Computed values

Crystal  Space group  Functional  Remark  Result
Hf0.9Al0.1O1.57N0.26 glass  -  r2SCAN+rVV10  a learned potential made the glass; this method failed its lab check; its conductivities tend to be low  Allen-Feldman thermal conductivity at 100 K 0.390 W/(m K); Allen-Feldman thermal conductivity at 150 K 0.537 W/(m K); Allen-Feldman thermal conductivity at 200 K 0.653 W/(m K); Allen-Feldman thermal conductivity at 250 K 0.740 W/(m K); Allen-Feldman thermal conductivity at 400 K 0.885 W/(m K); Allen-Feldman thermal conductivity at 500 K 0.931 W/(m K)
Ga2SSe2  Cm, monoclinic  DFT (PBEsol)  -  compression modulus 33 GPa
LaHfAs2 (lanthanum hafnium arsenide)  R-3m, rhombohedral  r2SCAN meta-GGA  -  modulus of elasticity in shear 58.2 GPa; E-modulus 146 GPa; transverse contraction ratio 0.25; theoretical density 8.10 g/cm^3; B 97.7 GPa; universal elastic anisotropy index 1.2
LaZrPd2Sb2  P-3m1  r2SCAN meta-GGA  -  directionally averaged bare plasma frequency 2.773 eV; free-carrier plasma energy in the ab plane 2.818 eV; bare c-axis plasma frequency ω_p,c 2.682 eV; direction-averaged resistivity scaling figure of merit (ρ_0λ) 23.34 10⁻¹⁶ Ω m²; ρλ perpendicular to the c-axis 24.98 10⁻¹⁶ Ω m²; c-axis resistivity scaling figure of merit (ρ_0λ) 20.63 10⁻¹⁶ Ω m²